tetragonal Ti2Pd3Zn (space group P4mm, tetragonal) | r2SCAN | energy above the ground-state hull: 0.0 meV/atom | energy of cohesion: 4.47 eV/atom | DOS at EF: 0.56 per eV per atom | bare Sommerfeld coefficient: 7.86 mJ/(mol K²) | crystal density: 8.82 g/cm^3
trigonal Sr3Cu2Zn2As4 (space group P-3m1, trigonal) | r2SCAN | isochoric molar heat capacity at 50 K: 101 J/(mol K) | isochoric molar heat capacity at 100 K: 200 J/(mol K) | isochoric molar heat capacity at 200 K: 252 J/(mol K) | isochoric molar heat capacity at 298 K: 264 J/(mol K) | isochoric molar heat capacity at 600 K: 272 J/(mol K) | isochoric molar heat capacity at 1000 K: 274 J/(mol K)
TiSeTe (space group P3m1), on the lattice of MnSeTe | PBEsol+DMFT | Sommerfeld constant: 2.817 mJ/(mol K²)
hexagonal Nb4SiC2Sb (space group P-6m2, hexagonal) | PBEsol+DMFT | Sommerfeld constant: 12.248 mJ/(mol K²)
triclinic Mg2InWO6 (space group P1, triclinic) | r2SCAN+U | isochoric molar heat capacity at 50 K: 21 J/(mol K) | isochoric molar heat capacity at 100 K: 67 J/(mol K) | isochoric molar heat capacity at 200 K: 146 J/(mol K) | isochoric molar heat capacity at 298 K: 189 J/(mol K) | isochoric molar heat capacity at 600 K: 231 J/(mol K) | isochoric molar heat capacity at 1000 K: 242 J/(mol K)
Rb8In11 (space group R-3c) | r2SCAN | energy above the ground-state hull: 0.0 meV/atom | energy of cohesion: 1.97 eV/atom | DOS at EF: 0.24 per eV per atom | bare Sommerfeld coefficient: 10.6 mJ/(mol K²) | crystal density: 3.98 g/cm^3
monoclinic Ti4Ni2Ga5 (space group P2/m, monoclinic) | r2SCAN | energy above the ground-state hull: 60 meV/atom | energy of cohesion: 4.33 eV/atom | DOS at EF: 0.43 per eV per atom | bare Sommerfeld coefficient: 11.0 mJ/(mol K²) | crystal density: 6.70 g/cm^3
orthorhombic Ba3Ti2O7 (space group Fmm2, orthorhombic) | r2SCAN | isochoric molar heat capacity at 50 K: 47 J/(mol K) | isochoric molar heat capacity at 100 K: 116 J/(mol K) | isochoric molar heat capacity at 200 K: 206 J/(mol K) | isochoric molar heat capacity at 298 K: 246 J/(mol K) | isochoric molar heat capacity at 600 K: 283 J/(mol K) | isochoric molar heat capacity at 1000 K: 294 J/(mol K)
rhombohedral CoRu6 (space group R-3m, rhombohedral) | PBEsol+DMFT | Sommerfeld constant: 28.987 mJ/(mol K²)
monoclinic La2N2S (space group C2/c, monoclinic) | r2SCAN | entropy of lattice vibrations at 50 K: 12.0 J/(mol K) | entropy of lattice vibrations at 100 K: 41.0 J/(mol K) | entropy of lattice vibrations at 200 K: 94.5 J/(mol K) | entropy of lattice vibrations at 298 K: 134.0 J/(mol K) | entropy of lattice vibrations at 600 K: 212.5 J/(mol K) | entropy of lattice vibrations at 1000 K: 274.0 J/(mol K)
tetragonal NbRuCu (110) (space group I4mm, tetragonal), 11.4 Å film | PBEsol+DMFT | Sommerfeld constant: 5.457 mJ/(mol K²)
rhombohedral La2Cu5Al12 (space group R-3m, rhombohedral) | r2SCAN | energy above the ground-state hull: 77 meV/atom | energy of cohesion: 4.02 eV/atom | DOS at EF: 0.39 per eV per atom | bare Sommerfeld coefficient: 17.3 mJ/(mol K²) | crystal density: 4.84 g/cm^3
trigonal In2VTe4 (space group P-3m1, trigonal) | r2SCAN+rVV10, harmonic, at constant volume | molar heat capacity at constant volume at 298 K (harmonic, r²SCAN): 168.7 J/(mol K)
triclinic Au13Si2 (space group P-1, triclinic) | r2SCAN | energy above the ground-state hull: 62 meV/atom | energy of cohesion: 3.54 eV/atom | DOS at EF: 0.33 per eV per atom | bare Sommerfeld coefficient: 11.9 mJ/(mol K²) | crystal density: 16.02 g/cm^3 | formation energy per atom including spin-orbit coupling: 0.047 eV/atom
MgHg3Te4 (space group I-42m) | r2SCAN+rVV10 | entropy of lattice vibrations at 50 K: 109.6 J/(mol K) | entropy of lattice vibrations at 100 K: 204.8 J/(mol K) | entropy of lattice vibrations at 200 K: 326.4 J/(mol K) | entropy of lattice vibrations at 298 K: 402.4 J/(mol K) | entropy of lattice vibrations at 600 K: 540.0 J/(mol K) | entropy of lattice vibrations at 1000 K: 641.6 J/(mol K)
CaMgInSn (space group Pmmm) | r2SCAN | energy above the ground-state hull: 103 meV/atom | energy of cohesion: 2.78 eV/atom | DOS at EF: 0.33 per eV per atom | bare Sommerfeld coefficient: 3.16 mJ/(mol K²) | crystal density: 4.94 g/cm^3 | formation energy per atom including spin-orbit coupling: -0.417 eV/atom
monoclinic Na2Ca3B5O8(SO4)2(OH)2Cl (space group C2/c, monoclinic) | r2SCAN | isochoric molar heat capacity at 50 K: 86 J/(mol K) | isochoric molar heat capacity at 100 K: 214 J/(mol K) | isochoric molar heat capacity at 200 K: 380 J/(mol K) | isochoric molar heat capacity at 298 K: 495 J/(mol K) | isochoric molar heat capacity at 600 K: 676 J/(mol K) | isochoric molar heat capacity at 1000 K: 752 J/(mol K)
orthorhombic Co2Ge (dicobalt germanide) (space group Pnma, orthorhombic) | PBEsol+DMFT | Sommerfeld constant: 18.792 mJ/(mol K²)
NbCoGa2 (space group P4/mmm), -3% uniaxial strain along [100], other dimensions held | PBEsol+DMFT | Sommerfeld constant: 10.096 mJ/(mol K²)
monoclinic La2ScInO6 (space group P21/c, monoclinic) | r2SCAN | isochoric molar heat capacity at 50 K: 37 J/(mol K) | isochoric molar heat capacity at 100 K: 94 J/(mol K) | isochoric molar heat capacity at 200 K: 170 J/(mol K) | isochoric molar heat capacity at 298 K: 205 J/(mol K) | isochoric molar heat capacity at 600 K: 237 J/(mol K) | isochoric molar heat capacity at 1000 K: 245 J/(mol K)
monoclinic Zr2Zn2Ga (space group C2/m, monoclinic) | r2SCAN | energy above the ground-state hull: 77 meV/atom | energy of cohesion: 3.87 eV/atom | DOS at EF: 0.42 per eV per atom | bare Sommerfeld coefficient: 4.90 mJ/(mol K²) | crystal density: 7.11 g/cm^3
Ir3S4 (space group C2/m) | r2SCAN | energy above the ground-state hull: 9 meV/atom | energy of cohesion: 5.21 eV/atom | DOS at EF: 0.16 per eV per atom | bare Sommerfeld coefficient: 2.73 mJ/(mol K²) | crystal density: 10.39 g/cm^3 | formation energy per atom including spin-orbit coupling: -0.463 eV/atom
monoclinic Zn2AlAsO6 (space group C2/c, monoclinic) | r2SCAN | isochoric molar heat capacity at 50 K: 20 J/(mol K) | isochoric molar heat capacity at 100 K: 61 J/(mol K) | isochoric molar heat capacity at 200 K: 132 J/(mol K) | isochoric molar heat capacity at 298 K: 177 J/(mol K) | isochoric molar heat capacity at 600 K: 226 J/(mol K) | isochoric molar heat capacity at 1000 K: 240 J/(mol K)
HfZnMn (space group I4mm) | PBEsol+DMFT | Sommerfeld constant: 34.08 mJ/(mol K²)